Simulation summary

formula; symmetry; system; functional; remark; result
scheelite-type BaMoO4; I41/a; at 300 K; DFT-r2SCAN; -; "phonon thermal conductivity 2.6 W m⁻¹ K⁻¹; isotopically pure lattice thermal conductivity 2.6 W m⁻¹ K⁻¹; κ_L at 100 nm grain size 2.1 W m⁻¹ K⁻¹; phonon thermal diffusivity 1.3 mm²/s; isochoric heat capacity Cv 1.91 MJ/(m³ K); mode-heat-capacity-weighted average anharmonic linewidth as a percentage of frequency 2.4"
O0.6667Ge0.3333 glass; -; Cu interstitial, mean across sites; DFT-HSE06; "this method failed its lab check; a learned potential made the glass"; "(+1/-1) thermodynamic transition level above the valence band edge 4.31 eV; (+1/-1) thermodynamic transition level below the conduction band edge 0.91 eV"
CaSnO3(10-14) [R-3]/SrCN2(01-12) [R-3m] interface; -; -; r2SCAN+rVV10 with HSE06 band edges; -; "valence band step from SrCN2 to CaSnO3 -1.32 eV; conduction band step from SrCN2 to CaSnO3 -0.93 eV"
Be on ZnTe(001); -; -; r2SCAN with HSE06 band edges; "this method failed a lab check: a barrier's change between two contacts on one III–V crystal; this method failed a lab check: a barrier's change between two nitrides or other such compounds on Si or Ge"; "n-type SBH 1.33 eV; p-type SBH 0.63 eV"
PdCuAl2; No. 123; -; DFT-r2SCAN; -; "stiffness matrix element C11 263 GPa; stiffness matrix element C12 62.1 GPa; stiffness matrix element C13 141 GPa; stiffness matrix element C33 183 GPa; stiffness matrix element C44 108 GPa; stiffness matrix element C66 27.6 GPa"
Ca5Mg2Al; No. 55; -; DFT-r2SCAN; -; "reflectivity (450 nm) 59 %; reflectivity (550 nm) 67 %; reflectivity (633 nm) 67 %; reflectivity (650 nm) 68 %"
TiV4Cr; No. 11; -; DFT-r2SCAN; -; on-site magnetic moment m_Cr -2.28 μB
Sm3Au3Bi4; I-43d; Au on Sm's site, in the growth that favours it most; r2SCAN+rVV10 with HSE06 band edges; further charges may be stable; formation energy ΔE_f with the Fermi level at the center of the bandgap 1.67 eV
AgPdSbS3; No. 19; -; DFT-r2SCAN; -; volume 22.6 A^3/atom
La3NiIr2Zn3 (11-20) surface; No. 189; top layer 2 Zn, then NiIr2; DFT-r2SCAN; -; vacuum work function 4.07 eV
La4Co2Zn3; No. 10; -; DFT-r2SCAN; -; stiffness matrix element C46 -5.7 GPa
gallia; No. 194; 300 K; DFT-r2SCAN; -; "median free path ℓ of the phonons that carry heat 8.4 nm; median phonon group velocity (heat-carrying modes) 3.6 km/s; median lifetime of heat-carrying phonons 2.3 ps"
Zn2GaSbN4; I-4; -; r2SCAN+rVV10; -; volume 12.3 A^3/atom
NaGaCr2O8; No. 12; -; DFT-r2SCAN; -; constant-volume specific heat (Cv, 298 K) 0.664 kJ/(kg K)
Y4Pt9Al24; No. 2; -; DFT-r2SCAN; -; "mean Bader basin volume V_Bader of Y 15.6 Å3; mean Bader basin volume V_Bader of Pt 38.2 Å3; mean Bader basin volume V_Bader of Al 9.1 Å3"
Sb6TeSe3; No. 6; (100) biaxial strain, ε = +2.4%; SOGGA; -; "DOS near E_F (about ±0.2 eV) 0.399 states/eV per atom; strain energy per atom 6.847 meV atom⁻¹; mean in-plane stress σ_∥ (positive = tensile) 1.835 GPa"